Computed values

Compound; Space group; Method; Formation energy relative to the convex hull [meV atom⁻¹]; Cohesive energy [eV atom⁻¹]; Theoretical density [g/cm3]; experimental value
orthorhombic ClNaO4; -; DFT (r2SCAN); 66; 2.94; 2.57; cohesive energy = 2.818 eV per atom, density = 2.48 g/cm³ (orthorhombic, single crystal)
C10H10N4O2; P-1; r2SCAN+rVV10; 278; 4.93; 1.52; -